Calculated properties

Calculations on LiBaTl4 in Cmcm with r2SCAN yield a width of the photon-energy range with hyperbolic dispersion of 0.00 eV and an average interband dielectric loss factor ε″ over the 800–2500 nm band of 54.
Calculations on electron carriers in Cd3BeS4 in I-42m with HSE06 + spin-orbit coupling yield a S (300 K, doping 1e+18 cm⁻³) of -296 uV/K, a S (300 K, doping 1e+19 cm⁻³) of -123 uV/K and a S (300 K, doping 1e+20 cm⁻³) of -32 uV/K.
With r2SCAN, we obtain for LuRuGa2 in P21/m an average interband dielectric loss factor ε″ over the 800–2500 nm band of 31.
Calculations on Pd2AuSn4 in C2/m with r2SCAN yield an ε2^inter(0.5 eV) of 67, an ε2^inter(0.75 eV) of 47, an ε2^inter(1 eV) of 38, an ε2^inter(1.25 eV) of 35, an ε2^inter(1.5 eV) of 32 and an ε2^inter(2 eV) of 24.
Calculations on CaZr2Mo in P4/mmm with r2SCAN yield an atomic volume of 25.4 Å^3/atom.
With r2SCAN+rVV10, we obtain for Fm-3m TiN(100) on I41/amd YPO4(110) (remark: this method failed a lab check: work of separation) a work of separation of 0.809 J m-2.
With r2SCAN, we obtain for LaPtIn4 in Cmcm an avg. Bader vol. (La) of 24.1 Å³, an avg. Bader vol. (Pt) of 25.3 Å³ and an avg. Bader vol. (In) of 23.8 Å³.
With r2SCAN, we obtain for CaSc3Pd8 in R3m a plasma energy ħω_p of 3.30 eV, a root mean square (RMS) electron velocity on the Fermi surface of 3.83 ×10⁵ m/s, a ρ·λ of 19.0 ×10⁻¹⁶ Ω m², a lowest Drude plasma frequency of 3.27 eV, a max. plasma freq. of 3.37 eV and a resistivity scaling figure of merit ρλ for the best axis of 18.5 ×10⁻¹⁶ Ω m².
Calculations on Cs2KLa3Te5Se in P1 with PBEsol yield an atomic volume of 39.5 Å^3/atom.
With r2SCAN, we obtain for SrCr2O7 in P42/nmc a dNN(Cr–O) of 1.60 angstrom and a dNN(Sr–O) of 2.51 angstrom.
With r2SCAN, we obtain for Ca3CuRhO6 in C2/c an effective mass of electrons of 8.40 m_0.
With r2SCAN, we obtain for Pd8Sn2Bi in Immm a ρλ product along the least favorable axis of 20.6 ×10⁻¹⁶ Ω m².